formula	space group	functional	remark	result
Co3MnSe4	P-42m	r²SCAN+rVV10	-	total spin moment 0.00 μB/formula unit
Mn3Ir	P63/mmc	r2SCAN meta-GGA	-	total spin moment 4.01 μB/formula unit
Zr6O2N	P-31m	r2SCAN meta-GGA	-	total magnetic moment 0.00 μB per formula unit
Sr7LaHf2V6O24	R-3m	DFT (PBEsol)	-	net magnetic moment 0.00 μB/formula unit
rhombohedral FeF3	R-3c	HSE03	-	net magnetisation per formula unit 0.00 μB
Fe3CoB4	Pm	DFT (PBE)	other calculations of this phase find no net moment	net moment per formula unit 3.43 μB
CsPbLuF6	P3m1	r2SCAN meta-GGA	-	magnetic moment 0.00 μB/formula unit
OsRuFe2P4	Pm	DFT (PBEsol)	-	total magnetic moment 0.17 μB per formula unit
CsMgCrCl6	P312	r²SCAN+U+rVV10	-	magnetic moment 3.00 μB per formula unit
WRuB4	P-6m2	r2SCAN meta-GGA	-	net magnetic moment 0.00 μB per formula unit
gamma′-Ni3Ga	-	r2SCAN meta-GGA	-	magnetic moment 1.0 μB per formula unit
La4SnBi2	I-42d	DFT (PBEsol)	-	magnetic moment 0.00 μB per formula unit
La2ZnVO6	P2_1/c	r²SCAN+U	-	magnetic moment 0.00 μB per formula unit
MnPSe4	C2/m	PBEsol+SOC	-	magnetic moment 2.19 μB/formula unit
Pr2CuSb4	P-4m2	r²SCAN+rVV10	4f moments left out	magnetic moment 0.00 μB per formula unit
MoMnB8	P2/m	DFT-LDA	another spin order may be lower	magnetic moment per formula unit 0.51 μB
Zr2Co	I4/mcm	HSE06+D3	in its own antiferromagnetic order	net moment 0.00 μB/formula unit
UCu2Ge2	I4/mmm	BEEF-vdW	other calculations of this phase find no net moment	total magnetic moment 2.68 μB per formula unit
Ba3U2SnS9	P-3m1	r²SCAN+rVV10	-	magnetic moment per formula unit 0.00 μB
CsIn4Br5	I4	r²SCAN+rVV10	-	magnetic moment 0.00 μB/formula unit
Re2CuAl2	I4/mmm	r²SCAN+rVV10	-	magnetic moment per formula unit 0.00 μB
Li2CuP2	P4/mbm	r2SCAN meta-GGA	-	magnetic moment 0.00 μB/formula unit
Ho4As3S	I4/mmm	r2SCAN meta-GGA	4f moments left out	net magnetisation per formula unit 0.00 μB
Ag2In2SeS3	C2	r2SCAN meta-GGA	-	total magnetic moment 0.00 μB per formula unit
Rb5S3F	P4/ncc	r²SCAN+rVV10	-	net moment per formula unit 0.00 μB
Mg2Ni3CoO6	C2/m	r²SCAN+U	-	net magnetisation per formula unit 3.0 μB
K4Ce3VO8	R-3m	r²SCAN+U	-	net magnetisation per formula unit 5.00 μB
Li7Zn5Ge3	P3m1	r2SCAN meta-GGA	-	net moment per formula unit 0.00 μB
ReGe2	I4/mmm	r2SCAN meta-GGA	-	total magnetic moment per formula unit 0.00 μB
K3SiF7	P4/mbm	r2SCAN meta-GGA	-	total magnetic moment 0.00 μB per formula unit
Ta2FeCu	P4/mmm	r²SCAN-L	another spin order may be lower	net moment per formula unit 1.03 μB
Cs5BaMg6Mn6Bi12	Pmmm	r2SCAN meta-GGA	-	net magnetic moment 25.00 μB per formula unit